Pd2PtAs (palladium platinum arsenide) (No. 63) by r2SCAN => E_above_hull 65 meV per atom, crystal binding energy relative to isolated atoms 4.45 eV/atom, density of states at the Fermi level 0.37 per eV per atom, bare Sommerfeld coefficient 3.48 mJ/(mol K²), density ρ 12.88 g cm⁻³, formation energy per atom including spin-orbit coupling -0.238 eV/atom
CoSn2O5 (cobalt tin oxide) (No. 63) by r2SCAN+U => Cv(50 K) 21.6 J/(mol K), Cv(100 K) 63.2 J/(mol K), Cv(200 K) 121.6 J/(mol K), Cv(298 K) 152.0 J/(mol K), Cv(600 K) 184.8 J/(mol K), Cv(1000 K) 193.6 J/(mol K)
A15 Mo3Ge by PBEsol+DMFT => linear specific heat coefficient γ 5.516 mJ/(mol K²)
LiNbO3-type magnesium metasilicate (MgSiO3) by r2SCAN => min. optical phonon freq. at Γ (imag. as negative) 288.1 cm⁻¹, coefficient of linear expansion at room temperature averaged over the three principal axes 5.460 10⁻⁶/K, average Grüneisen parameter at room temperature 1.266, Cp (300 K) 79.90 J/(mol K), entropy at 298.15 K 52.90 J/(mol K); vs observed: MgSiO3 (enstatite, Pbca): Grüneisen parameter 1.23 (300 K), standard entropy 67.74 J/(mol K) (298 K); MgSiO3 (phase not stated): linear thermal expansion coefficient 12 10⁻⁶/K; MgSiO3 (pyroxene): heat capacity 19.62 cal/(mol K) (300 K)
YInS2 (yttrium indium sulfide) (No. 166) by PBEsol => Cp (300 K) 97.92 J/(mol K), entropy at 298.15 K 152.48 J/(mol K), direction-averaged n(0) 2.982
LaCuMgSe3 (lanthanum copper magnesium selenide) (No. 11) by r2SCAN => Cv(50 K) 55.2 J/(mol K), Cv(100 K) 107.4 J/(mol K), Cv(200 K) 136.8 J/(mol K), Cv(298 K) 143.4 J/(mol K), Cv(600 K) 148.2 J/(mol K), Cv(1000 K) 148.8 J/(mol K)
Ti-Re-Co compound TiReCo4 (No. 216), on the lattice of TiMnCo4 by PBEsol+DMFT => linear specific heat coefficient γ 40.986 mJ/(mol K²)
MgNiRuSi (magnesium nickel ruthenium silicide) (No. 216) by r2SCAN => E_above_hull 95 meV per atom, crystal binding energy relative to isolated atoms 4.72 eV/atom, density of states at the Fermi level 0.41 per eV per atom, bare Sommerfeld coefficient 3.92 mJ/(mol K²), density ρ 7.09 g cm⁻³
Ca-In-Sn compound Ca5InSn4 (No. 123) by r2SCAN => E_above_hull 74 meV per atom, crystal binding energy relative to isolated atoms 3.24 eV/atom, density of states at the Fermi level 0.37 per eV per atom, bare Sommerfeld coefficient 8.7 mJ/(mol K²), density ρ 4.74 g cm⁻³, formation energy per atom including spin-orbit coupling -0.657 eV/atom
MgCu2-type SrAl2 (No. 227) by r2SCAN => E_above_hull 16 meV per atom, crystal binding energy relative to isolated atoms 3.28 eV/atom, density of states at the Fermi level 0.44 per eV per atom, bare Sommerfeld coefficient 3.15 mJ/(mol K²), density ρ 3.33 g cm⁻³; vs observed: SrAl2 (orthorhombic, Imma): density 3.12 g/cm³
Zn2GeVP4 (No. 82), on the lattice of Zn2GeSiP4 by PBEsol+DMFT => linear specific heat coefficient γ 22.336 mJ/(mol K²)
Ta-Ni compound Ta14Ni (No. 136) by r2SCAN => E_above_hull 40 meV per atom, crystal binding energy relative to isolated atoms 7.75 eV/atom, density of states at the Fermi level 0.83 per eV per atom, bare Sommerfeld coefficient 29.4 mJ/(mol K²), density ρ 16.07 g cm⁻³, formation energy per atom including spin-orbit coupling -0.022 eV/atom